Calculated properties

At the r2SCAN with HSE06 band edges level, interstitial hydrogen (H_i) in ordered In0.5Al0.5N [Pna21, no. 33] (in the growth that favours it most) shows a defect formation energy at mid-gap of 0.84 eV. According to DFT (r2SCAN), YAl4Sn [F-43m] has an avg. Bader vol. (Y) of 16.4 Å³, an avg. Bader vol. (Al) of 19.2 Å³ and an avg. Bader vol. (Sn) of 25.9 Å³.